DFT results

We ran PBEsol+SOC on La5BiTe4 (space group I4/mmm) and found that its ρ (I ∥ a) at room temperature is 26 μΩ cm and its resistivity ρ_c at room temperature is 31 μΩ cm.
When UPd₅Al₂ intermetallic (space group I4/mmm) is calculated with PBEsol, the ρ (I ∥ a) at room temperature is 17 μΩ cm and the resistivity ρ_c at room temperature is 31 μΩ cm.